Q: What does r2SCAN give for Ni2CuAuZn4 (R-3m)?
A: The states at the Fermi level is 0.37 per eV per atom.

Q: What does r2SCAN give for Al2BiCa6 (Immm)?
A: The states at the Fermi level is 0.63 per eV per atom.

Q: What does r2SCAN give for GaIr5V4 (P4/mmm)?
A: The states at the Fermi level is 0.61 per eV per atom.

Task: estimate the r2SCAN result for BaSr12 (I4/m).
Answer: states at the Fermi level 0.75 per eV per atom

Task: estimate the r2SCAN result for Ga3Y2Zn (Fmmm).
Answer: states at the Fermi level 0.49 per eV per atom

Q: What does r2SCAN give for YAu2In3 (Pmc21)?
A: The states at the Fermi level is 0.36 per eV per atom.

Q: What does r2SCAN give for Cu7NiZn4 (P-1)?
A: The states at the Fermi level is 0.32 per eV per atom.

Q: What does r2SCAN give for S6SrY5 (C2/m)?
A: The states at the Fermi level is 0.40 per eV per atom.

Q: What does r2SCAN give for SrPd6Ga12 (R-3m)?
A: The states at the Fermi level is 0.21 per eV per atom.

Q: What does r2SCAN give for Ag2Au5Zn (I4/mmm)?
A: The states at the Fermi level is 0.29 per eV per atom.

Task: estimate the r2SCAN result for Rh3PdB2 (Pm).
Answer: states at the Fermi level 0.71 per eV per atom

Q: What does r2SCAN give for GaY5Zn2 (I4/mcm)?
A: The states at the Fermi level is 0.66 per eV per atom.